First-principles data

Within a learned potential, harmonic, on a structure that the potential relaxed and DFT didn't, MgGeAs2 (I-42d) is found to have a lowest Γ-point optical phonon frequency from a machine-learned potential (negative if imaginary) of 75 cm^-1, a highest Γ-point phonon frequency without LO-TO splitting (machine-learning potential) of 303 cm^-1, a MLIP-predicted frequency of the softest cell-doubling mode (negative for an unstable mode) of 53 cm^-1, a frequency of the most unstable phonon mode with a machine-learned interatomic potential (negative, or 0 if all modes are stable) of 0 cm^-1, a phonon ω_max (MLIP) of 333 cm^-1 and an average vibrational frequency calculated with a machine-learned force field of 195 cm^-1.